a-SiAlOxNy (Si:Al = 64:36, O:N = 48:52); r2SCAN+rVV10 (remark: a learned potential made the glass); density 2.922 g/cm^3; Young's modulus 171.718 GPa; average cation coordination number 4.086; mean bond distance 1.750 angstrom; ΔEf -1.979 eV/atom
CaYSeS (#160); HSE12s; lowest optical-branch frequency at the BZ center (negative for an imaginary mode) 157.1 cm-1
Nb (Fddd); DFT-PBEsol; DOS near EF (about ±0.2 eV) 1.113 states/eV per atom; mean Fermi velocity ⟨vF⟩ 5.499 10⁵ m/s; energy relative to bcc 155.5 meV per atom
Sc3HfAu4 (R-3m); DFT (r2SCAN); σ_abs/V for a small spherical nanoparticle in water at λ = 400–700 nm 24 μm²/μm³; σ_abs/V for a small spherical nanoparticle in water at λ = 700–1350 nm 9.6 μm²/μm³